Simulation summary

GGA-PBE gives hexagonal TaMnFe$_{4}$ (space group #187) (remark: another spin order may be lower) a total magnetic moment of 9.42 μB/formula unit. r2SCAN+rVV10 gives Hg4Te3Se (space group Pmn21) a net magnetisation of 0.00 μB per formula unit. PBEsol+SOC gives tetragonal RuFe$_{2}$Al$_{3}$ (space group #123) (remark: other calculations of this phase find no net moment) a total magnetization per formula unit of 1.66 μ_B. HSE06 hybrid DFT gives Sn2Rh2U (space group I4/mmm) (remark: not the ground state) a net magnetic moment of 0.00 μB/formula unit. DFT-LDA gives rhombohedral BaVH$_{6}$ (space group #148) (remark: another spin order may be lower) a total spin moment of 1.09 μB/formula unit. r2SCAN+rVV10 predicts that tetragonal CaMn$_{2}$N$_{2}$ (space group #139) has a magnetic moment per formula unit of 0.00 μB. PW91 gives trigonal Cu$_{2}$Co$_{3}$ (space group #164) (remark: another spin order may be lower) a net moment of 5.04 μB/formula unit. r2SCAN meta-GGA predicts that LuNa3Sb2F12 (space group Pc) has a net magnetic moment of 0.00 μB/formula unit. r2SCAN+rVV10 gives orthorhombic trihafnium tetranitride (space group #62) a total magnetization per formula unit of 0.00 μ_B. GGA-PBEsol gives orthorhombic Co$_{2}$PtMn (space group #47) (remark: not the ground state) a magnetic moment of 3.41 μB per formula unit. r2SCAN+rVV10 predicts that monoclinic niobium(V) chloride (space group #12) has a magnetic moment of 0.00 μB per formula unit. r2SCAN meta-GGA gives tetragonal Ti$_{3}$Fe$_{2}$Co$_{2}$Si (space group #115) (remark: the magnetic order is undecided) a net moment per formula unit of 1.99 μB. r2SCAN meta-GGA gives orthorhombic TaZn$_{5}$Ga$_{3}$ (space group #63) a total spin moment per formula unit of 0.00 μB. r2SCAN meta-GGA predicts that tetragonal Li$_{2}$CuTaS$_{4}$ (space group #111) has a magnetic moment of 0.00 μB/formula unit. r2SCAN meta-GGA gives cubic Ti$_{3}$Co$_{5}$ (space group #229) a net moment per formula unit of 4.88 μB. r2SCAN meta-GGA predicts that trigonal Li$_{9}$Ir$_{4}$Ga$_{5}$ (space group #164) has a net magnetisation of 0.00 μB per formula unit.